Computed values

SrAuGa2Al (Imm2)
functional: r²SCAN
unit cell volume (Z = 2): 209.6 Å³
volume per atom: 20.96 Å³

orthorhombic O13 Pb4 Sn2 Ta2 (Imm2)
functional: r2SCAN+rVV10
unit cell volume: 594.3 Å³
number of formula units Z: 2

orthorhombic Au1 Ga1 (Pnma)
functional: PBEsol
unit cell volume: 139.0 Å³
number of atoms in the cell: 8
volume per atom: 17.38 Å³

monoclinic Au2 Ca1 Ga2 La1 (C2/m)
functional: r²SCAN
unit cell volume (12 atoms): 272.9 Å³
volume per atom: 22.74 Å³

monoclinic Mg2 Pd3 Sb1 (C2/m)
functional: r²SCAN
unit cell volume (Z = 2): 198.7 Å³
volume per atom: 16.56 Å³

tetragonal magnesium thioaluminate (P-42m)
functional: LDA
unit cell volume (Z = 1): 146.1 Å³

KMn2O(HPO4)(PO4) (P21/m)
functional: r2SCAN+U
unit cell volume: 364.5 Å³
number of formula units Z: 2

Heusler InMnAu2
functional: TM
unit cell volume: 278.3 Å³
number of atoms in the cell: 16

trigonal N2 Ta1 W1 (P3m1)
functional: PET-MAD-S 1.6 (machine-learned potential)
unit cell volume (Z = 2): 98.96 Å³

CS2 (Pnma)
functional: HSE06+D3
unit cell volume (Z = 4): 357.2 Å³
volume per atom: 29.76 Å³

monoclinic Ba2 O15 P5 Rb1 (Pc)
functional: AM05
unit cell volume: 713.0 Å³
number of formula units Z: 2

orthorhombic In1 Pb1 Pt10 (Pmmm)
functional: PET-MAD-S 1.6 (machine-learned potential)
unit cell volume (12 atoms): 195.6 Å³

orthorhombic I1 N1 Zn2 (Pnma)
functional: r2SCAN+rVV10
unit cell volume: 312.0 Å³
number of atoms in the cell: 16

DyCu2Si2 (I4/mmm)
functional: r²SCAN
unit cell volume (10 atoms): 154.8 Å³
volume per atom: 15.48 Å³

tetragonal N1 Nb1 O2 Sr1 (P4mm)
functional: PET-MAD-S 1.6 (machine-learned potential)
unit cell volume: 69.36 Å³
number of atoms in the cell: 5

orthorhombic Cu1 Zn7 (Fmmm)
functional: r2SCAN+rVV10
unit cell volume (Z = 4): 433.7 Å³
volume per atom: 13.55 Å³

tetragonal In2 Ru1 (P4/mmm)
functional: PET-MAD-S 1.6 (machine-learned potential)
unit cell volume (Z = 1): 63.90 Å³

triclinic H1 Mg1 Na3 O8 P2 (P-1)
functional: HSE06
unit cell volume (15 atoms): 163.8 Å³
volume per atom: 10.92 Å³

SrNbB4 (Cmmm)
functional: PBEsol
unit cell volume: 131.4 Å³
number of formula units Z: 2

tetragonal Bi1 Cu2 Li1 S4 (I-42m)
functional: WC
unit cell volume (16 atoms): 332.8 Å³

WNi6In (P4/mmm)
functional: LDA
unit cell volume: 93.23 Å³
number of formula units Z: 1
volume per atom: 11.65 Å³

tetragonal B1 In1 N2 (P-4m2)
functional: PBEsol
unit cell volume: 39.64 Å³
number of atoms in the cell: 4

rhombohedral zinc tin nitride (R3m)
functional: r²SCAN
unit cell volume (hexagonal axes): 163.1 Å³
number of atoms in the cell: 12
volume per atom: 13.59 Å³

orthorhombic Au3 La1 Zn5 (Cmcm)
functional: r²SCAN
unit cell volume: 682.6 Å³
number of atoms in the cell: 36